formula  method  remark  result  measured
Bi(0001)–LaOCl(001) interface  r²SCAN+rVV10  this method failed a lab check: a work of adhesion's change between two substrates  ideal work of separation (W_sep) 0.270 J m-2; Wad (capped at 2γ_metal) 0.273 J m-2; contact angle 97.0 °  -
CaHI(001) with a CsPbCl3(100) overlayer  r²SCAN+rVV10  -  separation work 0.22 J m-2; minimum interfacial distance 3.86 Å; interface dipole -0.39 eV  -
Ta2O5(100) with an InGaO3(0001) overlayer  r²SCAN+rVV10  -  separation work 1.22 J m-2; minimum interfacial distance 1.86 Å; interface dipole 0.68 eV  -
ZrSe3(101) with a monoclinic HfO2(11-1) overlayer  r²SCAN+rVV10  -  separation work 0.527 J m-2; minimum interfacial distance 2.09 Å; interface dipole -0.181 eV  -
ZnSe2(100) with a ZrN(100) overlayer  r²SCAN+rVV10  this method failed a lab check: work of separation  separation work 1.84 J m-2  -
MoO3(100) with a ScNiSb(100) overlayer  r²SCAN+rVV10  -  separation work 1.60 J m-2; minimum interfacial distance 1.82 Å; interface dipole -2.70 eV  -
P63/mmc Ti2GaN(0001) on Fm-3m MgO(100)  r²SCAN+rVV10  this method failed a lab check: work of separation  separation work 0.832 J m-2  -
Ag2SiO3(001) with a TaC(100) overlayer  r²SCAN+rVV10  this method failed a lab check: work of separation  separation work 1.99 J m-2  -
Fm-3m Li2O(111) on I4/mmm Bi2O2Se(101), fit 2  r²SCAN+rVV10  -  separation work 0.627 J m-2; minimum interfacial distance 1.93 Å; interface dipole -1.28 eV  -
MgI2(0001) with a Cd2GeAs4(100) overlayer  r²SCAN+rVV10  -  separation work 0.222 J m-2; minimum interfacial distance 3.74 Å; interface dipole 0.308 eV  -
Pm-3m KMgH3(100) on F-43m ZnSe(100), fit 2  r²SCAN+rVV10  -  separation work 1.11 J m-2; minimum interfacial distance 1.58 Å; interface dipole -2.92 eV  -
hexagonal CdSe(11-20) with a LaTe(100) overlayer  r²SCAN+rVV10  this method failed a lab check: work of separation  separation work 0.90 J m-2  -
R-3m RbHoO2(10-14) on R-3c Al2O3(11-23)  r²SCAN+rVV10  -  separation work 1.87 J m-2; minimum interfacial distance 1.75 Å; interface dipole -2.25 eV  -
R-3m Y2C(0001) on R-3m Sb2Te3(0001)  r²SCAN+rVV10  this method failed a lab check: work of separation  separation work 1.61 J m-2  -
SrTiO3(110) with a CsHgF3(110) overlayer  r²SCAN+rVV10  -  separation work 1.23 J m-2; minimum interfacial distance 1.96 Å; interface dipole -0.116 eV  -
cubic HfO2(111) with a ScB2(0001) overlayer, fit 2  r²SCAN+rVV10  this method failed a lab check: work of separation  separation work 1.93 J m-2  -
hexagonal C(0001) with an Ag3Sn(100) overlayer  r²SCAN+rVV10  -  separation work 0.40 J m-2; minimum interfacial distance 3.47 Å; work function of Ag3Sn minus that of C 0.18 eV  -
Fm-3m ScSe(100) on I-4 ZnAl2Te4(100)  r²SCAN+rVV10  this method failed a lab check: work of separation  separation work 0.35 J m-2  -
hexagonal GaN(11-20) with an Ir(100) overlayer  r²SCAN+rVV10  this method failed a lab check: work of separation  separation work 3.19 J m-2  -
Fm-3m TiN(100) on Pnma Ca2Ge(100)  r²SCAN+rVV10  this method failed a lab check: work of separation  separation work 0.749 J m-2  -
rhombohedral InSe(0001) with an AlGaAs2(100) [zincblende (110)] overlayer  r²SCAN+rVV10  -  separation work 0.195 J m-2; minimum interfacial distance 3.47 Å; interface dipole -0.000369 eV  -
ferroelectric orthorhombic HfO2(110) with a RbH(110) overlayer  r²SCAN+rVV10  -  separation work 1.32 J m-2; minimum interfacial distance 2.01 Å; interface dipole -1.59 eV  -
Ni(001)–TaN-terminated ε-TaN-type TaN(0001) interface  r²SCAN+rVV10  -  ideal work of separation (W_sep) 3.11 J m-2; Wad (capped at 2γ_metal) 3.11 J m-2; contact angle 86.1 °; vertical distance across the interface 1.87 Å  -
SrO2(001) with a CaO2(001) overlayer  r²SCAN+rVV10  -  separation work 0.41 J m-2; minimum interfacial distance 2.47 Å; interface dipole 0.08 eV  -
BaAgP(11-20) with an InTe(111) overlayer, fit 3  r²SCAN+rVV10  this method failed a lab check: work of separation  separation work 1.15 J m-2  -
GdAlO3(001) with an Y2O3(110) overlayer  r²SCAN+rVV10  -  separation work 2.06 J m-2; minimum interfacial distance 2.17 Å; interface dipole -2.11 eV  -
TbTe(100) with a Sr2Nb5O9(001) overlayer  r²SCAN+rVV10  -  separation work 2.37 J m-2; minimum interfacial distance 2.39 Å; work function of Sr2Nb5O9 minus that of TbTe 0.06 eV  -
Ca3SnO(110) with an AlP(110) overlayer  r²SCAN+rVV10  -  separation work 0.955 J m-2; minimum interfacial distance 2.64 Å; interface dipole 2.13 eV  -
Ni(001)–baddeleyite-type ZrO2(111) interface  r²SCAN+rVV10  this method failed a lab check: a work of adhesion's change between two substrates  ideal work of separation (W_sep) 1.65 J m-2; Wad (capped at 2γ_metal) 1.65 J m-2; contact angle 116 °  Ni on ZrO2: work of adhesion 0.9 J/m² (liquid metal)
Al(110) with a V3Sb(110) overlayer  r²SCAN+rVV10  -  separation work 4.55 J m-2; minimum interfacial distance 2.47 Å; work function of V3Sb minus that of Al -0.351 eV  -
P4/ncc Sr3SiO5(110) on Cmc21 Zn2PN3(100)  r²SCAN+rVV10  -  separation work 1.22 J m-2; minimum interfacial distance 1.92 Å; interface dipole -2.11 eV  -
Rh(111)–W2C(111) interface  r²SCAN+rVV10  this method failed its lab check  ideal work of separation (W_sep) 4.34 J m-2; Wad (capped at 2γ_metal) 4.34 J m-2; contact angle 51 °  -